A sheet of Li2PdBr6 (P-31m) (1 layer) was studied in r2SCAN+D3(BJ), where its surface electron affinity χ equals 5.90 eV. Ti2SbP (R3m) was studied in r2SCAN meta-GGA, where its P 3p PDOS per atom integrated over occupied states equals 3.8 and its centroid of the occupied P 3p PDOS (E_F = 0) equals -4.17 eV. Within r2SCAN+rVV10 with HSE06 band edges, P2/c ZnWO4(110) on P21/c As2Se3(010) is found to have a valence band offset E_v(ZnWO4) − E_v(As2Se3) of -3.85 eV and a conduction band offset E_c(ZnWO4) − E_c(As2Se3) of -1.47 eV. Within r2SCAN+rVV10, a film of cubic GaN (110) on cubic RbCl (100) is found to have a work of separation per unit area of 0.656 J/m^2, a minimum atom–atom distance between film and substrate of 2.65 Å and an interface dipole (ID) of 2.04 eV. tetragonal ZnCaSi2N4 (I-4) was studied in r2SCAN+SOC, where its valence-band spin splitting equals 0.00 meV and its CB spin splitting equals 0.00 meV. Within r2SCAN, from the optical spectrum, hexagonal Al3Cu2Tb (P6/mmm) is found to have a ħω_p (Drude) of 4.50 eV. tetragonal Nb8LiO10 (I41/amd) was studied in r2SCAN meta-GGA, where its enthalpy of formation equals -2.30 eV/atom. Within HSE06 hybrid DFT, a scandium-on-niobium substitution (Sc_Nb) in glassy O-Nb (28.6 at.% Nb, balance O) (mean over sites) (remark: this method missed its lab check; a learned potential made the glass) is found to have a vertical transition level (-1 → -2) relative to the valence band maximum of 3.03 eV and a vertical transition level (-1 → -2), depth below the conduction band minimum of 1.29 eV.